{"formula": "Au5VO4", "sg": "I-4m2", "xc": "r2SCAN+U", "volume of the conventional unit cell [Å³]": 308.2, "number of atoms in the cell": 20}